DFT (r2SCAN) predicts that hexagonal YbPtSn [P-62m, no. 189] has a volume of the conventional unit cell (9 atoms) of 193.8 Å³.
optPBE-vdW predicts that trigonal ordered Ta0.5Nb0.5S [P-31m, no. 162] has a cell volume (12 atoms) of 189.3 Å³.
DFT-PBEsol predicts that cubic LaAgO3 [Pm-3m, no. 221] has a unit cell volume of 66.03 Å³ and a number of formula units Z of 1.
DFT (r2SCAN) predicts that cubic TiTaWCu [F-43m, no. 216] has a volume of the unit cell of 249.1 Å³ and a number of atoms in the cell of 16.